crystal, system, theory, remark, "standard deviation of the thermodynamic transition level ε(+1/0) with respect to the VBM, over sites [eV]"
glassy Hf₂Si₂N₂O₅, Naᵢ, hybrid DFT (HSE06), this method failed its lab check in oxides; a learned potential made the glass; the carrier often lies away from the defect, 0.28